DFT results

Zn2Sn2P3Sb (space group C2) was studied in GGA-PBEsol, where its volume of the conventional unit cell equals 387.7 Å³ and its number of formula units Z equals 2.

Within r²SCAN, CaCd<sub>2</sub> (space group Imma) is found to have a volume of the conventional unit cell (12 atoms) of 312.0 Å³.

Within vdW-DF-cx, AuGa<sub>3</sub>Ge<sub>2</sub>Sc<sub>3</sub> (space group P-62m) is found to have a volume of the conventional unit cell (Z = 1) of 163.3 Å³ and a volume per atom of 18.15 Å³.

Within r²SCAN, AcBi<sub>3</sub>S<sub>6</sub> (space group P2<sub>1</sub>/m) is found to have a volume of the conventional unit cell (Z = 2) of 532.6 Å³.

Within GAM, BiK<sub>3</sub>Se<sub>4</sub> (space group Cmmm) (remark: doubtful: it relaxed to a cell whose proportions differ from the given one's by over 8%) is found to have a volume of the conventional unit cell of 553.7 Å³ and a number of atoms in the cell of 16.

SrCd4O5 (space group I4/m) was studied in r²SCAN, where its volume of the conventional unit cell equals 275.4 Å³ and its number of atoms in the cell equals 20.

Within PET-MAD-S 1.6 (machine-learned potential), AgNaSc<sub>2</sub>SeTe<sub>3</sub> (space group P4/mmm) is found to have a volume of the conventional unit cell (8 atoms) of 205.6 Å³ and a volume per atom of 25.70 Å³.

HgTe<sub>5</sub>Zn<sub>4</sub> (space group R3m) was studied in BEEF-vdW, where its volume of the conventional unit cell (hexagonal axes) equals 952.2 Å³ and its number of formula units Z equals 3.

CoMn<sub>3</sub>Si (space group P2<sub>1</sub>3) was studied in r2SCAN+rVV10, where its volume of the conventional unit cell (20 atoms) equals 244.6 Å³.

MgZnHg2SeTe3 (space group Pmm2) was studied in r²SCAN, where its volume of the conventional unit cell equals 252.6 Å³, its number of atoms in the cell equals 8 and its volume per atom equals 31.58 Å³.

Within r2SCAN+rVV10, AlCdCuTe<sub>3</sub> (space group Cm) is found to have a volume of the conventional unit cell of 352.2 Å³ and a number of formula units Z of 2.

β-silicon nitride was studied in r²SCAN, where its volume of the conventional unit cell (14 atoms) equals 145.6 Å³.